compound & space group & system & theory & work function Φ [eV] \\
\hline
IrPtSi & F-43m & (110) surface, 8.0 Å film & PBEsol & 5.2 \\